First-principles data

* Ca2GaBiP [P21/m]: r2SCAN+rVV10 (remark: elastically unstable) elastic constant (C44) 5.2 GPa, elastic constant (C55) 12.1 GPa, elastic constant (C66) 16.4 GPa, elastic constant (C15) 0.3 GPa, elastic constant (C25) 3.7 GPa, elastic constant (C35) -2.3 GPa
* rock salt hafnium monocarbide [Fm-3m, #225]: DFT (r2SCAN) volume 12.5 Å³/atom